Simulation summary

With r2SCAN, we obtain for monoclinic MgIn₆Bi (C2/m) a permittivity at 633 nm (ε1) of -25 and a permittivity at 633 nm (ε2) of 25.